Simulation summary

1. Cu$_3$Ba$_4$O$_7$ in I$\bar{4}$3m: r2SCAN+U cell volume 460.0 Å³, number of atoms in the cell 28, volume per atom 16.43 Å³